First-principles data

formula  symmetry  theory  remark  result
Cu2Sn3  P-3m1, #164  PET-OMAD-S (machine-learned potential)  -  cell volume (Z = 1) 103.4 Å³
K2Cu(CO3)2  C2/m, #12  DFT-r2SCAN  -  unit-cell volume (22 atoms) 300.3 Å³
WC-type molybdenum mononitride  P-6m2, #187  SevenNet-0 (machine-learned potential)  -  conventional cell volume 20.52 Å³; number of formula units Z 1
Ta8Ga  I4/mmm, #139  DFT-PBEsol  -  volume of the conventional unit cell (Z = 2) 312.8 Å³; volume per atom 17.38 Å³
NaLa2CsTe4  P2/m, #10  DFT-HSE06  -  unit cell volume 323.0 Å³; number of formula units Z 1; volume per atom 40.38 Å³
arsenic monosulfide  P63/mmc, #194  rev-vdW-DF2  -  volume of the conventional unit cell (4 atoms) 75.24 Å³
HfCoNi2Be2  Cmmm  DFT-r2SCAN  -  conventional cell volume 133.2 Å³; number of atoms in the cell 12
GdAu3Al7  R-3c, #167  MACE-MPA-0 (machine-learned potential)  -  conventional cell volume (hexagonal axes) 1205 Å³; number of atoms in the cell 66
GeSb2Se2Te2  Imm2, #44  PET-OMat-S (machine-learned potential)  -  volume of the conventional unit cell (Z = 2) 427.7 Å³
EuMgZn  Pnma, #62  DFT-PBE  -  unit-cell volume 307.9 Å³; number of formula units Z 4
beryllium sulfate  I-4, #82  PET-OMat-S+D3(BJ) (machine-learned potential)  -  volume of the unit cell (Z = 2) 139.6 Å³
tin monoxide  Cmce, #64  rev-vdW-DF2  -  cell volume (16 atoms) 287.7 Å³
Bi4Te3Se3  R3m  HSE06+D3  -  conventional cell volume (hexagonal axes, 30 atoms) 889.8 Å³
cubic ruthenium diselenide  -  DFT (LDA)  -  cell volume V (Z = 4) 209.1 Å³
Fe7Pt  Im-3m, #229  HSEsol  -  unit cell volume (16 atoms) 197.3 Å³
ordered Si0.5Sn0.5  Imm2, #44  DFT-PBEsol  -  cell volume V 536.8 Å³; number of atoms in the cell 20; volume per atom 26.84 Å³
ZrMnSi  P-62m, #189  DFT-r2SCAN  -  volume of the conventional unit cell (9 atoms) 146.9 Å³; volume per atom 16.32 Å³
Ca2LaTaO6  Pc, #7  r²SCAN+rVV10  -  unit cell volume (20 atoms) 270.2 Å³
Pa4Al3  P6/mmm, #191  DFT-r2SCAN  -  cell volume V 153.4 Å³; number of formula units Z 1; volume per atom 21.92 Å³
InGaNAs  P3m1  DFT-PBEsol  -  cell volume V (Z = 1) 75.41 Å³
In2PAs  R3m  PET-OMat-S+D3(BJ) (machine-learned potential)  -  volume of the conventional unit cell (hexagonal axes) 324.6 Å³; number of formula units Z 3
FeRuPd6Ni4  C2/m, #12  SevenNet-l3i5 (machine-learned potential)  -  conventional cell volume 329.5 Å³; number of atoms in the cell 24; volume per atom 13.73 Å³
MnPd2Ga  Fm-3m  DFT-r2SCAN  -  conventional cell volume 233.8 Å³; number of atoms in the cell 16
tin(II) chloride fluoride  Pnma, #62  rev-vdW-DF2  -  unit-cell volume 268.7 Å³; number of formula units Z 4
Y2FeAl3  R-3m, #166  DFT-r2SCAN  -  unit-cell volume (hexagonal axes, 18 atoms) 349.9 Å³; volume per atom 19.44 Å³
CaCdBr4  P2/m, #10  r²SCAN+D3(BJ)-ATM  -  volume of the unit cell 184.9 Å³; number of atoms in the cell 6; volume per atom 30.81 Å³
Zn2Ni2TiSiO8  Imm2, #44  CHGNet 0.3.0 (machine-learned potential)  -  unit cell volume (Z = 2) 291.7 Å³; volume per atom 10.42 Å³
manganese aluminum  P4/mmm, #123  HSEsol  doubtful  unit-cell volume 28.95 Å³; number of formula units Z 1
HfNi6Sn  P4/mmm  DFT-r2SCAN  -  unit cell volume 100.5 Å³; number of atoms in the cell 8
ordered Ge0.2Si0.8C  R3m, #160  DFT-PBE  -  unit cell volume (hexagonal axes) 325.0 Å³; number of atoms in the cell 30
pyrochlore silver tantalate  Fd-3m, #227  DFT-r2SCAN  -  unit cell volume (80 atoms) 1130 Å³
hcp zirconium  -  EAM (force field)  -  unit-cell volume 46.81 Å³; number of atoms in the cell 2